Calculated properties

B2 RhGa (Pm3̄m, No. 221)
functional: r²SCAN-L
cell volume: 27.68 Å³
number of atoms in the cell: 2

Mg₂Rh₃In (Cmmm, No. 65)
functional: PET-OMat-S (machine-learned potential)
cell volume: 189.8 Å³
number of atoms in the cell: 12
volume per atom: 15.82 Å³

Ba₂AuAs (R3m, No. 160)
functional: LDA
cell volume (hexagonal axes): 418.9 Å³
number of atoms in the cell: 12
volume per atom: 34.91 Å³

trigonal Cs₃Sb₂Br₉ (P3̄m1, No. 164)
functional: PBEsol
cell volume (Z = 1): 514.8 Å³

PtAg₂ (P3̄m1, No. 164)
functional: r²SCAN
cell volume (Z = 1): 48.99 Å³
volume per atom: 16.33 Å³

ZrCl2 (P63/mmc)
functional: HSE06+D3
cell volume: 122.3 Å³
number of formula units Z: 2

CaYRu₄Si₄ (P4/mmm, No. 123)
functional: r²SCAN
cell volume (Z = 1): 167.3 Å³

TiPt4 (R-3m)
functional: EAM (force field)
cell volume (hexagonal axes, 15 atoms): 231.2 Å³

VW₃ (Cmmm, No. 65)
functional: PBEsol
cell volume (Z = 2): 120.3 Å³

SrAgLiSi₂ (I4̄m2, No. 119)
functional: r²SCAN
cell volume (10 atoms): 201.2 Å³
volume per atom: 20.12 Å³

SrRhSn (P4/nmm)
functional: r²SCAN
cell volume (6 atoms): 155.1 Å³

GeSb₂Se₄ (I4̄m2, No. 119)
functional: optB88-vdW
cell volume: 387.1 Å³
number of atoms in the cell: 14